DFT results

Ba1 F8 Pu2 in P1̄ was studied in r2SCAN meta-GGA, where its electron effective mass along the a axis equals 14 m_0.